Computed values

At the r²SCAN+rVV10 level, the gallium(010)/scandium oxide (110) (bixbyite structure) interface shows an interfacial separation of 1.95 Å.